Computed values

When Sr2Pt7In12 (P-6) is calculated with r2SCAN meta-GGA, the Pt 5d orbital occupancy per atom is 9.1, the occupied Pt 5d band centre relative to E_F is -3.38 eV, the In 5s orbital occupancy per atom is 1.1, the occupied In 5s band centre relative to E_F is -5.92 eV, the In 5p orbital occupancy per atom is 2.1 and the occupied In 5p band centre relative to E_F is -3.67 eV.
We ran r2SCAN meta-GGA on Pt8Te (I4/mmm) and found that its Pt 5d orbital occupancy per atom is 9.0, its occupied Pt 5d band centre relative to E_F is -3.27 eV, its Te 5s orbital occupancy per atom is 1.9, its occupied Te 5s band centre relative to E_F is -12.43 eV, its Te 5p orbital occupancy per atom is 3.6 and its occupied Te 5p band centre relative to E_F is -6.41 eV.
When Cs2RbBiF6 (Fm-3m, cubic) is calculated with r2SCAN meta-GGA, the Bi 6p orbital occupancy per atom is 1.0, the occupied Bi 6p band centre relative to the VBM is -3.98 eV, the F 2p orbital occupancy per atom is 5.7 and the occupied F 2p band centre relative to the VBM is -2.70 eV.
When Zr4RhBi2 (I4/mcm) is calculated with r2SCAN meta-GGA, the Zr 4d orbital occupancy per atom is 3.0, the occupied Zr 4d band centre relative to E_F is -1.83 eV, the Rh 4d orbital occupancy per atom is 8.1, the occupied Rh 4d band centre relative to E_F is -3.32 eV, the Bi 6s orbital occupancy per atom is 1.7 and the occupied Bi 6s band centre relative to E_F is -11.20 eV.
We ran r²SCAN+rVV10 on C15H9BrClF4IO3 (P-1, triclinic) and found that its F 2p orbital occupancy per atom is 5.2 and its occupied F 2p band centre relative to the VBM is -6.52 eV.
When C22H20CdN6O10 (P-1, triclinic) is calculated with r²SCAN+rVV10, the N 2p orbital occupancy per atom is 3.6, the occupied N 2p band centre relative to the VBM is -4.93 eV, the H 1s orbital occupancy per atom is 0.6 and the occupied H 1s band centre relative to the VBM is -6.69 eV.
When Sc3Ir3Ge2B (P-62m) is calculated with r2SCAN meta-GGA, the Sc 3d orbital occupancy per atom is 1.9, the occupied Sc 3d band centre relative to E_F is -2.77 eV, the Ir 5d orbital occupancy per atom is 7.9, the occupied Ir 5d band centre relative to E_F is -3.43 eV, the Ge 4s orbital occupancy per atom is 1.4 and the occupied Ge 4s band centre relative to E_F is -9.51 eV.
When Mo2O3(PO4)2 (Pnma, orthorhombic) is calculated with r2SCAN meta-GGA, the Mo 4d orbital occupancy per atom is 3.3, the occupied Mo 4d band centre relative to the VBM is -4.28 eV, the P 3p orbital occupancy per atom is 1.0, the occupied P 3p band centre relative to the VBM is -5.07 eV, the O 2p orbital occupancy per atom is 4.8 and the occupied O 2p band centre relative to the VBM is -2.70 eV.
We ran r²SCAN+rVV10 on LaTe2O5Br (I4/mmm, tetragonal) and found that its La 5d orbital occupancy per atom is 1.1, its occupied La 5d band centre relative to the VBM is -3.33 eV, its La 4f orbital occupancy per atom is 0.2, its occupied La 4f band centre relative to the VBM is -2.30 eV, its Te 5s orbital occupancy per atom is 1.5 and its occupied Te 5s band centre relative to the VBM is -8.84 eV.
We ran r2SCAN meta-GGA on Sc2Rh6C (Fm-3m, cubic) and found that its Sc 3d orbital occupancy per atom is 1.8, its occupied Sc 3d band centre relative to E_F is -2.47 eV, its Rh 4d orbital occupancy per atom is 8.2, its occupied Rh 4d band centre relative to E_F is -2.74 eV, its C 2p orbital occupancy per atom is 3.1 and its occupied C 2p band centre relative to E_F is -5.99 eV.
When barium gallate (BaGa2O4) (Ama2, orthorhombic) is calculated with r2SCAN meta-GGA, the O 2p orbital occupancy per atom is 5.1 and the occupied O 2p band centre relative to the VBM is -1.54 eV.
We ran r2SCAN meta-GGA on Rb2In2B2P4O16(OH)2 (P-1, triclinic) and found that its Rb 4p orbital occupancy per atom is 6.0, its occupied Rb 4p band centre relative to the VBM is -7.93 eV, its In 5s orbital occupancy per atom is 0.5, its occupied In 5s band centre relative to the VBM is -6.17 eV, its In 5p orbital occupancy per atom is 0.8 and its occupied In 5p band centre relative to the VBM is -4.46 eV.
We ran r2SCAN meta-GGA on Hf6FeZn2 (P-62m, hexagonal) and found that its Hf 5d orbital occupancy per atom is 3.2, its occupied Hf 5d band centre relative to E_F is -1.63 eV, its Fe 3d orbital occupancy per atom is 6.9, its occupied Fe 3d band centre relative to E_F is -2.10 eV, its Zn 3d orbital occupancy per atom is 9.9 and its occupied Zn 3d band centre relative to E_F is -7.03 eV.
We ran r²SCAN+rVV10 on PdAs2F8 (C2/m, monoclinic) and found that its Pd 4d orbital occupancy per atom is 8.4, its occupied Pd 4d band centre relative to the VBM is -1.28 eV, its As 4s orbital occupancy per atom is 1.6, its occupied As 4s band centre relative to the VBM is -7.65 eV, its As 4p orbital occupancy per atom is 1.3 and its occupied As 4p band centre relative to the VBM is -5.58 eV.
We ran r2SCAN meta-GGA on La2NpN4 (Pbam) and found that its La 5d orbital occupancy per atom is 1.4, its occupied La 5d band centre relative to the VBM is -2.37 eV, its La 4f orbital occupancy per atom is 0.2, its occupied La 4f band centre relative to the VBM is -1.78 eV, its Np 6d orbital occupancy per atom is 1.9 and its occupied Np 6d band centre relative to the VBM is -2.82 eV.
We ran r2SCAN meta-GGA on LaRuB2 (Cmcm, orthorhombic) and found that its La 5d orbital occupancy per atom is 2.2, its occupied La 5d band centre relative to E_F is -2.02 eV, its La 4f orbital occupancy per atom is 0.2, its occupied La 4f band centre relative to E_F is -1.40 eV, its Ru 4d orbital occupancy per atom is 7.1 and its occupied Ru 4d band centre relative to E_F is -2.89 eV.
When ErCuW2O8 (P-1, triclinic) is calculated with r2SCAN meta-GGA, the Er 5d orbital occupancy per atom is 1.1, the occupied Er 5d band centre relative to the VBM is -5.58 eV, the Cu 3d orbital occupancy per atom is 9.6, the occupied Cu 3d band centre relative to the VBM is -0.83 eV, the W 5d orbital occupancy per atom is 3.1 and the occupied W 5d band centre relative to the VBM is -6.50 eV.
We ran r2SCAN meta-GGA on Fe2Al3 (I4/mmm, tetragonal) and found that its Fe 3d orbital occupancy per atom is 7.1, its occupied Fe 3d band centre relative to E_F is -1.53 eV, its Al 3p orbital occupancy per atom is 2.3 and its occupied Al 3p band centre relative to E_F is -4.01 eV.
When C24H24O18Yb2 (P-1, triclinic) is calculated with r²SCAN+rVV10, the Yb 5d orbital occupancy per atom is 1.2, the occupied Yb 5d band centre relative to the VBM is -4.17 eV, the Yb 4f orbital occupancy per atom is 13, the occupied Yb 4f band centre relative to the VBM is -1.55 eV, the H 1s orbital occupancy per atom is 0.5 and the occupied H 1s band centre relative to the VBM is -5.97 eV.
When C10H15N5O4 (P21, monoclinic) is calculated with r²SCAN+rVV10, the C 2p orbital occupancy per atom is 2.5, the occupied C 2p band centre relative to the VBM is -5.95 eV, the H 1s orbital occupancy per atom is 0.6, the occupied H 1s band centre relative to the VBM is -6.47 eV, the O 2p orbital occupancy per atom is 4.7 and the occupied O 2p band centre relative to the VBM is -4.34 eV.
We ran r2SCAN meta-GGA on UCuGe (P-6m2, hexagonal) and found that its Ge 4s orbital occupancy per atom is 1.3, its occupied Ge 4s band centre relative to E_F is -8.77 eV, its Ge 4p orbital occupancy per atom is 3.1 and its occupied Ge 4p band centre relative to E_F is -2.58 eV.
We ran r²SCAN+U on Ba2AgCo3F12 (C2/m, monoclinic) and found that its F 2p orbital occupancy per atom is 5.7 and its occupied F 2p band centre relative to the VBM is -3.88 eV.
We ran r²SCAN+rVV10 on K2As2P (Fmmm, orthorhombic) and found that its K 3p orbital occupancy per atom is 6.0, its occupied K 3p band centre relative to the VBM is -14.76 eV, its As 4s orbital occupancy per atom is 1.7, its occupied As 4s band centre relative to the VBM is -10.86 eV, its As 4p orbital occupancy per atom is 3.7 and its occupied As 4p band centre relative to the VBM is -3.04 eV.
When Y2Au2Zn3 (C2/m, monoclinic) is calculated with r2SCAN meta-GGA, the Y 4d orbital occupancy per atom is 2.4, the occupied Y 4d band centre relative to E_F is -2.33 eV, the Au 5d orbital occupancy per atom is 9.6, the occupied Au 5d band centre relative to E_F is -5.12 eV, the Zn 3d orbital occupancy per atom is 10 and the occupied Zn 3d band centre relative to E_F is -7.51 eV.